Simulation summary

Within r2SCAN meta-GGA, Cs2Ca2TeO6 [R-3] is found to have a volume of the unit cell (hexagonal axes) of 620.1 Å³ and a number of atoms in the cell of 33.